tetragonal Mg3CdN2O in No. 123; rVV10; unit cell volume: 85.37 Å³; number of formula units Z: 1; volume per atom: 12.20 Å³
cubic ordered InSb0.25As0.75 in No. 215; LAK; unit cell volume (8 atoms): 254.2 Å³
tetragonal Ba5Mg4Si4 in No. 87; r2SCAN meta-GGA; unit cell volume (Z = 2): 785.2 Å³
orthorhombic molybdenum(VI) oxide (MoO3) in No. 63; rVV10; unit cell volume (16 atoms): 205.6 Å³; volume per atom: 12.85 Å³
monoclinic InGa3Sb2As2 in No. 4; r2SCAN+rVV10; unit cell volume: 426.6 Å³; number of formula units Z: 2
trigonal MgCd2Te3 in No. 156; DFT (PBE); unit cell volume: 213.9 Å³; number of formula units Z: 1
cubic tantalum arsenide (TaAs) in No. 225; DFT (PBEsol); unit cell volume (Z = 4): 141.6 Å³
orthorhombic Y3Pt2Sn3 in No. 63; r2SCAN meta-GGA; unit cell volume: 748.2 Å³; number of formula units Z: 4; volume per atom: 23.38 Å³
xenotime-type lutetium phosphate; B3LYP; unit cell volume: 283.0 Å³; number of atoms in the cell: 24; volume per atom: 11.79 Å³
orthorhombic Cd3Se2S in No. 44; DFT (PBE); unit cell volume (12 atoms): 342.5 Å³; volume per atom: 28.54 Å³
tetragonal AgAuGa2Te4 in No. 82; r2SCAN+rVV10; unit cell volume: 477.1 Å³; number of atoms in the cell: 16
rhombohedral PdSnSb2 in No. 160; DFT (PBE); unit cell volume (hexagonal axes): 385.5 Å³; number of formula units Z: 3
orthorhombic Ba2GeSe4 in No. 40; r2SCAN meta-GGA; unit cell volume (Z = 4): 921.5 Å³
monoclinic Pd2Au3Cd2Si3 in No. 10; DFT (PBEsol); unit cell volume (Z = 1): 171.4 Å³
CuAu-ordered Ga2SbAs in No. 115; r2SCAN meta-GGA; unit cell volume: 102.9 Å³; number of formula units Z: 1
rhombohedral vanadium(V) oxide (V2O5) in No. 166; PBE+U; unit cell volume (hexagonal axes, Z = 3): 371.3 Å³